At the r2SCAN+rVV10 level, rhombohedral TcTe2Cl12 (R-3m) shows a unit cell volume (hexagonal axes) of 1820 Å³ and a number of formula units Z of 3.
According to HISS, monoclinic ScAgIn (Pm) has a unit cell volume of 63.15 Å³ and a number of atoms in the cell of 3.
At the GGA-PBEsol level, orthorhombic YLuHf4Zr2 (Pmm2) shows a unit cell volume of 185.6 Å³ and a number of formula units Z of 1.
According to GGA-PBEsol, Zr2NbCN2 (Cm) has a unit cell volume of 300.3 Å³ and a number of atoms in the cell of 24.
According to r²SCAN, orthorhombic SmWN3 (Pna21) has a unit cell volume (20 atoms) of 248.2 Å³.
At the GGA-PBEsol level, Pb4SSe2Te (Pmm2) shows a unit cell volume (8 atoms) of 231.9 Å³.
At the r2SCAN+rVV10 level, triclinic Co4Se4BrCl3 (P1) shows a unit cell volume of 232.3 Å³ and a number of formula units Z of 1.
According to r²SCAN, monoclinic AgPdSn2F11 (C2/m) has a unit cell volume (Z = 2) of 449.4 Å³ and a volume per atom of 14.98 Å³.
At the GGA-PBEsol level, NaLiZnS2 (P3m1) shows a unit cell volume of 89.75 Å³ and a number of formula units Z of 1.
At the PET-MAD-S 1.6 (machine-learned potential) level, rhombohedral Cs2Na2CdP2 (R-3m) shows a unit cell volume (hexagonal axes) of 759.7 Å³, a number of atoms in the cell of 21 and a volume per atom of 36.18 Å³.
At the PET-MAD-S 1.6 (machine-learned potential) level, tetragonal CdZnO2 (I41/amd) shows a unit cell volume of 183.2 Å³ and a number of formula units Z of 4.
At the SevenNet-l3i5 (machine-learned potential) level, orthorhombic PNbO4 (Cmmm) shows a unit cell volume of 119.5 Å³ and a number of formula units Z of 2.
According to SevenNet-l3i5 (machine-learned potential), Ti4Co2AgIn4 (P2/m) has a unit cell volume of 198.1 Å³ and a number of atoms in the cell of 11.
According to GAM, triclinic Ba2Sr4Te5S (P-1) has a unit cell volume of 480.8 Å³ and a number of formula units Z of 1.
At the GGA-PBE level, L12 ScPt3 (Pm-3m) shows a unit cell volume of 64.24 Å³ and a number of formula units Z of 1.
At the PET-MAD-S 1.6 (machine-learned potential) level, tetragonal Mg2TaPt3 (P4/mmm) shows a unit cell volume (Z = 1) of 94.56 Å³.
According to GFN1-xTB (tight binding), orthorhombic NbMo3Se8 (Imm2) has a unit cell volume (24 atoms) of 461.4 Å³ and a volume per atom of 19.23 Å³.
At the r²SCAN level, monoclinic Ge(SH)2 (P21) shows a unit cell volume (Z = 2) of 208.6 Å³.
According to r²SCAN, half-Heusler LiInGe (F-43m) has a unit cell volume of 252.4 Å³, a number of atoms in the cell of 12 and a volume per atom of 21.03 Å³.
At the SCAN level, B2 NiSi shows a unit cell volume (2 atoms) of 21.76 Å³ and a volume per atom of 10.88 Å³.
At the r²SCAN level, tetragonal WRuIr2 (I4/mmm) shows a unit cell volume (Z = 2) of 114.8 Å³.
According to GGA-PBEsol, delafossite PdCoO2 has a unit cell volume (hexagonal axes, 12 atoms) of 121.0 Å³ and a volume per atom of 10.08 Å³.
According to r2SCANh, Ruddlesden–Popper Sr3Ti2O7 (I4/mmm) has a unit cell volume (Z = 2) of 307.4 Å³.
According to r²SCAN, Hf6NiAl2 (P-62m) has a unit cell volume of 175.3 Å³ and a number of atoms in the cell of 9.